Computed values

| compound | symmetry | method | result |
|---|---|---|---|
| rock-salt InAs | Fm-3m, cubic | r²SCAN | cell volume 183.5 Å³; number of atoms in the cell 8 |
| rhombohedral Li2TaNbO6 | R3, rhombohedral | PBE | cell volume (hexagonal axes, 30 atoms) 325.5 Å³; volume per atom 10.85 Å³ |
| rhombohedral TiBiRu2O6 | R3, rhombohedral | MACE-MPA-0 (machine-learned potential) | cell volume (hexagonal axes) 355.3 Å³; number of atoms in the cell 30 |
| rhombohedral SrSnO3 | R-3c, rhombohedral | PBEsol | cell volume (hexagonal axes, Z = 6) 397.2 Å³ |
| Te2MoO9 | P4/mmm | PET-MAD-S 1.6 (machine-learned potential) | cell volume (12 atoms) 163.5 Å³ |
| tetragonal Ca2Au4InSi3 | P-4m2, tetragonal | r²SCAN | cell volume 200.1 Å³; number of atoms in the cell 10 |
| tetragonal PtAuAgZn | P4mm, tetragonal | r²SCAN | cell volume 63.22 Å³; number of atoms in the cell 4 |
| CaTiCl6 | R-3 | HSE06 | cell volume (hexagonal axes) 623.0 Å³; number of formula units Z 3 |